First-principles data

At the r2SCAN level, monoclinic SrAlSiN3 (P2_1, #4) shows a heat capacity Cv at 50 K of 11.4 J/(mol K), a heat capacity Cv at 100 K of 33.0 J/(mol K), a heat capacity Cv at 200 K of 72.0 J/(mol K), a heat capacity Cv at 298 K of 97.8 J/(mol K), a heat capacity Cv at 600 K of 131.4 J/(mol K) and a heat capacity Cv at 1000 K of 142.2 J/(mol K).

At the r²SCAN+rVV10 level, monoclinic Y4SnTe4 (C2/m, #12) shows a heat capacity Cv at 50 K of 101.7 J/(mol K), a heat capacity Cv at 100 K of 176.4 J/(mol K), a heat capacity Cv at 200 K of 210.6 J/(mol K), a heat capacity Cv at 298 K of 217.8 J/(mol K), a heat capacity Cv at 600 K of 223.2 J/(mol K) and a heat capacity Cv at 1000 K of 224.1 J/(mol K).

At the r²SCAN+U level, monoclinic Mn2Pd3O8 (C2/m, #12) shows a heat capacity Cv at 50 K of 30 J/(mol K), a heat capacity Cv at 100 K of 88 J/(mol K), a heat capacity Cv at 200 K of 187 J/(mol K), a heat capacity Cv at 298 K of 244 J/(mol K), a heat capacity Cv at 600 K of 300 J/(mol K) and a heat capacity Cv at 1000 K of 315 J/(mol K).

According to r²SCAN+rVV10, r-boron monosulfide (BS) has a heat capacity Cv at 50 K of 1.6 J/(mol K), a heat capacity Cv at 100 K of 8.0 J/(mol K), a heat capacity Cv at 200 K of 21.8 J/(mol K), a heat capacity Cv at 298 K of 31.4 J/(mol K), a heat capacity Cv at 600 K of 43.4 J/(mol K) and a heat capacity Cv at 1000 K of 47.4 J/(mol K).